DFT results

We ran phonons alone in PBEsol, at 300 K on rock-salt scandium monoarsenide and found that its mean free path of electrons at 300 K is 27.5 nm.
We ran r2SCAN+U fit to orders, Monte Carlo on CsMnCl4 (P4/mbm) and found that its Néel temperature by the fit to orders is 216 K.
We ran r²SCAN on CaBe2O3 (Cmc21, no. 36) and found that its shear modulus is 88 GPa and its Young's modulus is 222 GPa.
We ran HSE06 on BaAuI3 (P4/nmm, no. 129) and found that its calculated least direct gap is 3.57 eV, its density is 4.98 g/cm³ and its energy above competing phases is 46 meV/atom.
We ran r2SCAN+rVV10 on Bi2Sn3Se6 (C2/m, no. 12) and found that its formation energy is -0.42 eV/atom.
When KNa5P2O8 (C2, no. 5) is calculated with PET-MAD, harmonic, on a structure that the potential relaxed and DFT didn't, the lowest optical phonon at Γ (negative if imaginary) by a learned potential is 40 cm⁻¹, the highest phonon at Γ without the LO shift by a learned potential is 1059 cm⁻¹, the lowest phonon among the waves that double the cell (negative if imaginary) by a learned potential is -33 cm⁻¹, the most imaginary phonon (negative, or 0 if there is none) by a learned potential is -33 cm⁻¹ and the top of the phonon spectrum by a learned potential is 1085 cm⁻¹.
We ran r2SCAN+rVV10 on rutile cobalt difluoride and found that its density is 4.70 g/cm³, its energy above competing phases is -224 meV/atom and its cohesive energy is 4.51 eV/atom. Experimentally, CoF2 (P42/mnm) has a density of 4.46 g/cm³ (298 K) and a cohesive energy of 4.37 eV per atom (heats of formation).
When HfGa4 (I4/mmm, no. 139) is calculated with PBE, the shear modulus is 41 GPa and the Young's modulus is 106 GPa.
We ran r²SCAN on Mn7Ga (Im-3m) and found that its formation energy is -0.06 eV/atom.
We ran TASK on sodium tetrafluorobromate(III) (I4/mcm, no. 140) and found that its calculated band gap is 4.21 eV.
When ferrous mercury thiocyanate (I-4, no. 82) is calculated with r²SCAN, the spin polarisation of a current along its best direction is 0.0 %, the largest altermagnetic splitting is 0.00 eV and the mean altermagnetic splitting is 0.000 eV.
When Ta2Si3Te (P4/nmm) is calculated with r2SCAN+rVV10, the density is 9.28 g/cm³, the cohesive energy is 5.94 eV/atom and the states at Fermi level is 0.298 per eV per atom.
We ran LAK on Hf3Ti (Pm-3m, no. 221) and found that its calculated band gap is 0.00 eV.
When AgAuP3 (C2/m) is calculated with HSE06, the calculated band gap is 0.68 eV.
When Na2Ti2Si2O9 (Pbcn) is calculated with HSE06, the calculated band gap is 5.14 eV.
We ran PBEsol on TiAgAl2 (P4/mmm, no. 123) and found that its density of states within about 0.2 eV of the Fermi level is 0.560 states/eV per atom, its mean Fermi velocity is 3.754 10⁵ m/s, its shear modulus (Hill average) is 50.24 GPa, its Young's modulus (Hill average) is 131.9 GPa, its elastic constant C11 is 200.8 GPa and its elastic constant C12 is 51.45 GPa.
We ran r²SCAN on Hg2Sb4O5Br4 (C2/c, no. 15) and found that its net magnetic moment is 0.00 μB/atom.
When NaCl-type potassium hydride is calculated with PBEsol, the Poisson's ratio (Hill average) is 0.199, the longitudinal speed of sound in a polycrystal is 4.433 km/s, the transverse speed of sound in a polycrystal is 2.716 km/s and the elastic Debye temperature is 318.6 K.
When Zr4RhPd (I422, no. 97) is calculated with r²SCAN, the density is 7.97 g/cm³, the energy above competing phases is 16 meV/atom, the cohesive energy is 5.91 eV/atom and the states at Fermi level is 1.17 per eV per atom.
We ran r²SCAN on K4PbO4 (P-1, no. 2) and found that its net magnetic moment is 0.00 μB/atom.
When Sr3Zn3Sb4 (I-43d, no. 220) is calculated with r2SCAN+rVV10 (remark: without LO-TO splitting), the highest zone-center phonon frequency is 179 cm-1.
When SrO2 (I4/mmm) is calculated with HSE06, the calculated least direct gap is 4.68 eV.
When Rb2AgF4 (I4/mmm) is calculated with r²SCAN, the density is 4.43 g/cm³, the energy above competing phases is 4 meV/atom and the cohesive energy is 3.42 eV/atom.
We ran r²SCAN on Na2NiTe2 (Cmc21, no. 36) and found that its formation energy is -0.67 eV/atom.